Simulation summary

Formula  Symmetry  System  Theory  Remark  Computed bandgap [eV]
Ni4Au  R-3m  at p = 6 GPa  HSE06  doubtful: the cell isn't fully relaxed  0.00